## O4SbTa [Pbcn], (110) surface plane
band alignment in G0W0 (on r2SCAN's bands) results
remark: the crystal distorts in a learned potential
surface ionization energy (G0W0): 6.84 eV
surface one-shot GW electron affinity at the most stable facet: 3.17 eV